Calculated properties

NdBi₂O₄I (P4/mmm), zirconium at the neodymium position by r2SCAN with HSE06 band edges (remark: further charges may be stable; 4f levels left out) → transition level above valence band (+1/0) 2.04 eV, transition level below conduction band (+1/0) 0.00 eV
Bi₂MgTe₄ (R3̄m), at 300 K by r2SCAN+rVV10 → cubic forces at classical thermal displacements percent of harmonic 21, four phonon percent of heat carrying phonons scattering 9, tunnelling percent of conductivity 8
Ga₃AlAsBi₃ (Pmm2) by r2SCAN → density 6.590 g/cm³, mean distance to the nearest neighbour 2.655 Å, lattice constant a 4.362 Å, lattice constant b 4.377 Å, lattice constant c 12.38 Å, mean distance from the As site to its 4 nearest neighbours 2.553 Å
In₂SnSe₃ (P2₁/m) by r2SCAN+rVV10 → bulk over shear modulus 2.15, longitudinal sound speed 2.73 km/s, transverse sound speed 1.46 km/s, mean sound speed 1.63 km/s, Debye temperature 159 K, minimum lattice thermal conductivity 0.34 W/(m K)
MnCoPd2Ni8 (P-1) by HSE06 → net moment 1.1 μB/atom
Ba₃CaZn₈ (P3m1) by r2SCAN → wavelength (dip in reflectance) 450 nm, reflectance (dip in reflectance) 57 %
LaNi₂Si₂ (I4/mmm), (101) face, outermost layer Si, subsurface Ni by r2SCAN → tensile surface stress averaged over directions 1.5 N/m
Ca2YIr4Ge4 (I-42m), (312) surface by r2SCAN → surface energy 1.5 J/m2
TaC(001) (rock salt type) with a Ba(110) overlayer by r2SCAN+rVV10 → work of separation 1.33 J/m², work of adhesion (at most twice the metal's surface energy) 0.798 J/m², contact angle 0 degrees, spacing 2.77 Å
Sr₁₆Cu₈O₂₃ (P1̄), (010) face, outermost layer O (out of SrO), subsurface Cu, Sr (out of SrO), O (out of SrO), O, Sr, O, Sr (out of SrO) and Cu by r2SCAN → outer atoms move out from slab middle (O) -0.19 Å
Be on a BAs(001) substrate by r2SCAN with HSE06 band edges (remark: this method failed a lab check: a barrier's change between two contacts on one III–V crystal; this method failed a lab check: a barrier's change between two nitrides or other such compounds on Si or Ge) → electron barrier 1.09 eV, hole barrier 0.672 eV
Ba₂PCl(011̄2) grown on Na₃As(101̄0) by r2SCAN+rVV10 with HSE06 band edges → valence offset (film less substrate) -0.260 eV, conduction offset (film less substrate) 0.839 eV
MgZrPd₂Ag₂In₂ (P4̄m2) by r2SCAN → field gradient Vzz (Ag) 3.40 ×10²¹ V/m², field gradient's asymmetry (Ag) 0.79
PdHf₃S₆ (R3̄) by r2SCAN → sunlight absorbed by an opaque piece 66 %, daylight through a 10 nm film 55 %, width of hyperbolic range 0.00 eV, mean interband ε2 from 800 to 2500 nm 11
D022 NbPd₃ (I4/mmm) by r2SCAN → superconducting temperature at other mu star (0.10) 0.00 K, superconducting temperature at other mu star (0.16) 0.00 K
Mg4MnNb3N8 (R-3m) by r2SCAN → unscreened plasma energy of free electrons 3.68 eV, least unscreened plasma energy over polarisations 2.59 eV, lowest plasmon 1.54 eV, width of clear window above plasmon 0.00 eV, sunlight absorbed by an opaque piece 63 %, daylight through a 10 nm film 66 %
AgIn₂AsS₂ (I4̄m2), at 300 K by r2SCAN+rVV10 → frequency below which heat is carried (50%) 46 cm-1, frequency below which heat is carried (90%) 113 cm-1
TiTa3B8 (P6/mmm) by r2SCAN → shear modulus 232 GPa, Young's modulus 553 GPa, Poisson ratio 0.19, density 10.5 g/cm³, hydrostatic bulk modulus 300 GPa, universal anisotropy index 0.23
CaZn₂Ga₄ (C2/m) by r2SCAN → reflectance (450 nm) 71 %, reflectance (550 nm) 68 %, reflectance (633 nm) 66 %, reflectance (650 nm) 67 %
Zr₃TiN (Pm3̄m) by HSE06 → energy of formation -0.7 eV/atom
lead tetraborate (Pmn2₁) by HSE06, corrected for spin-orbit coupling → energy of formation -2.3 eV/atom; vs measured: formation enthalpy = -2858 kJ/mol, or -2.468 eV/atom (298 K)
In₂Al₂N₃As (Pm) by PET-MAD-S 1.6 (machine-learned potential) → volume 15 Å³/atom
NbB(010) (CrB type) with a CuAu(101) overlayer by r2SCAN+rVV10 → work of separation 3.56 J/m², work of adhesion (at most twice the metal's surface energy) 2.81 J/m², contact angle 0 degrees, spacing 2.21 Å
MgZnO2 (Pmc21), (110) surface, ending in MgZnO2 over MgZnO2, from the bulk band edges by HSE06 → surface ionization energy 6.8 eV
Ba₂Sn₃O₈ (C2/m) by r2SCAN+rVV10 → density 6.04 g/cm³, energy above competing phases 73 meV/atom, cohesive energy 5.24 eV/atom
Ti₆Pd₇Al₁₆ (Fm3̄m) by r2SCAN (remark: metallic, and in good metals electrons carry most of the heat) → electronic thermal conductivity by Wiedemann Franz at 300 K 9.0 W/(m K), bulk over shear modulus 1.80, longitudinal sound speed 6.62 km/s, transverse sound speed 3.74 km/s, mean sound speed 4.16 km/s, Debye temperature 497 K, minimum lattice thermal conductivity 1.3 W/(m K)
Sc₇Ir₂Te₂ (Imm2) by r2SCAN → mean Bader charge (Sc) 1.41 e, mean Bader charge (Ir) -3.29 e, mean Bader charge (Te) -1.63 e
Ge₂SbAs₃ (Pbam) by r2SCAN+rVV10 → energy of formation 0.0 eV/atom
Zn₂SnSiP₄ (I4̄), vacancy on the tin sublattice, in the growth that favours it most by r2SCAN with HSE06 band edges (remark: further charges may be stable) → formation energy with Fermi level at valence band top (charge +2) 1.40 eV, formation energy with Fermi level at valence band top (charge +1) 1.90 eV, formation energy with Fermi level at valence band top (charge 0) 2.75 eV, formation energy with Fermi level at valence band top (charge -1) 4.89 eV, formation energy with Fermi level at valence band top (charge -2) 5.97 eV, formation energy with Fermi level at valence band top (charge -3) 7.48 eV
Ca₂MgCrN₄ (Pmn2₁) by r2SCAN (remark: signs depend on the cell's orientation) → Pockels coefficient (r33) 2.70 pm/V, Pockels coefficient (r23) -0.67 pm/V, Pockels coefficient (r51) -0.66 pm/V, Pockels coefficient (r42) -0.23 pm/V, Pockels coefficient (r13) -0.21 pm/V
Ru₆ZnSi (P4/mmm) by PBEsol+SOC → density of states within about 0.2 eV of the Fermi level 1.087 states/eV per atom
YPdAgSi₂ (I4̄m2) by r2SCAN → shear modulus 60.1 GPa, Young's modulus 156 GPa, Poisson ratio 0.29, density 6.79 g/cm³, hydrostatic bulk modulus 125 GPa, universal anisotropy index 0.09